Computed values

According to r²SCAN, Co3CuNi4 in P4/mmm has a total spin moment per formula unit of 8.18 μB.